Al3 Ga1 N3 P1 (Amm2) was studied in PET-OMat-S+D3(BJ) (machine-learned potential), where its unit cell volume (16 atoms) equals 202.9 Å³.